DFT results

With r2SCAN, we obtain for TiPd5P (P4/mmm) (remark: metallic, and in good metals electrons carry most of the heat) a Pugh's ratio B/G of 3.03, a longitudinal sound velocity vL of 5.26 km/s, a vt of 2.52 km/s, an average speed of sound of 2.83 km/s, a characteristic Debye temperature Θ of 342 K and a κ_min of 0.94 W m⁻¹ K⁻¹.
With r2SCAN, we obtain for AlAgGe2O6 (C2/c) a principal EFG component Vzz at the Ge site of -4.66 ×10²¹ V/m², an asymmetry parameter η of the Ge EFG tensor of 0.11, a modulus of the germanium nuclear quadrupole coupling e²Qq/h of 22.1 MHz and a maximum germanium nuclear quadrupole resonance (NQR) frequency of 3.68 MHz.
Calculations on CrAl3Zn2O8 (R-3m) with r²SCAN+U yield a specific heat at constant volume at 298 K of 0.611 kJ/(kg K).
With r2SCAN, we obtain for Nb2Ta2TiB6 (Cmmm) a shear modulus μ of 227 GPa, a Young's modulus E of 537 GPa, a Poisson ratio of 0.18, a density of 9.43 g cm⁻³, a K of 281 GPa and a universal elastic anisotropy (AU) of 0.08.
With r²SCAN+rVV10, we obtain for Zn2PbRb2S4 (C2/m) an electron DOS mass mde of 0.79 m_e, a Nc at room temperature of 1.8e+19 cm^-3, an energy offset of the second conduction band from the first of 0.64 eV, a valence-band hole effective mass of 1.2 m_e, a DOS effective mass m*_DOS (holes) of 2.4 m_e and an effective density of states in the valence band at room temperature of 9.3e+19 cm^-3.
With r²SCAN+U, we obtain for CsNiTiOF5 (Imma) a NN Ti–O separation of 1.86 Å, a NN Ti–F separation of 1.94 Å, a NN Ni–F separation of 1.98 Å and a NN Cs–F separation of 3.11 Å.
With r²SCAN+rVV10, we obtain for UPb2SrS6 (R3) a principal EFG component Vzz at the Sr site of 2.54 ×10²¹ V/m², an asymmetry parameter η of the Sr EFG tensor of 0.00, a modulus of the strontium nuclear quadrupole coupling e²Qq/h of 18.7 MHz, a maximum strontium nuclear quadrupole resonance (NQR) frequency of 3.12 MHz, a principal EFG component Vzz at the U site of 2.34 ×10²¹ V/m² and an asymmetry parameter η of the U EFG tensor of 0.00.
Calculations on a (110) slab of BiTiZr (I4/mmm) (terminated by half a layer of Ti over ZrBi) with r2SCAN yield an isotropic surface stress f (tensile positive) of 2.2 N/m.